At the r²SCAN level, Sr₃GeO₅ (space group P4̄3m) shows an electron–LO-phonon coupling constant αe of 2.29, a binding energy of the electron polaron of 122 meV, a polaronic electron mass of 0.63 m₀, a Frohlich coupling strength for holes of 7.29 and an averaged LO-phonon energy ELO of 52 meV.
At the r²SCAN level, Al₂BN₂Sb (space group P3m1) shows an atomic volume of 13.4 Å³ per atom.
At the HSE06 level, Al on Hf's site next to Mg on Hf's site in HfZrO4 (space group Pc) (an ordered alloy) (remark: the host may rearrange around Al_Hf–Mg_Hf(0); the host may rearrange around Al_Hf–Mg_Hf(-1)) shows a transition level ε(-1/0) measured from the VBM of 1.07 eV and a transition level ε(-1/0) measured down from the CBM of 4.51 eV.
According to HSE06, the (311) surface of Ni3Si (space group Pm-3m) (6.3 Å film) has a workfunction of 4.70 eV.
According to r²SCAN, La₂CrC₂ (space group C2/m) has a density of states at the Fermi level of 0.35 per eV per atom.
At the PBEsol+SOC level, Eu₂Zn₇Al (space group P4̄m2) shows a maximum atom-resolved spin moment of 6.436 μB and a maximum on-site orbital magnetic moment (absolute value) of 0.472 μB.
At the r²SCAN level, Sc₂Rh₃Pd₃ (space group Pmmm) shows a net spin moment of 0.00 μB/atom.
According to r2SCAN+rVV10, a hole trapped by its own lattice distortion in CsSbH₂Cl₈ (space group P1̄) has a self-trapping energy of 0.68 eV, an Et − Ev of 2.23 eV and a lattice distortion energy of 1.55 eV.
At the LDA level, ZrOs (space group R3̄m) shows a theoretical energy gap of 0.00 eV. As measured, ZrOs (Pm-3m) has a band gap of 0 eV (a metal, no gap).
At the r²SCAN level, Y(SeO4)F (space group C2/m) (at 300 K) shows a cubic anharmonicity of the forces at classical thermal amplitudes as a percentage of the harmonic term of 15.
According to r2SCAN+rVV10, CsCdCmSe₃ (space group Cmcm) has a shortest Cd–Se distance of 2.60 Å, a minimum Cm–Se interatomic distance of 2.95 Å and a shortest Cs–Se distance of 3.60 Å.
At the HSE06 level, RbSO3F (space group Pnma) shows a theoretical energy gap of 7.35 eV.